First-principles data

[r2SCAN+rVV10] TlNpSn2Cl8 [P-1]: cell volume (Z = 1) = 367.2 Å³
[r²SCAN] AlB4Hf3 [P-6m2]: conventional cell volume = 99.04 Å³, number of atoms in the cell = 8, volume per atom = 12.38 Å³
[LDA] AgGaOS [P21/c]: unit cell volume = 272.4 Å³, number of atoms in the cell = 16, volume per atom = 17.03 Å³
[r²SCAN] TiRhSi [Pnma]: cell volume V (12 atoms) = 172.0 Å³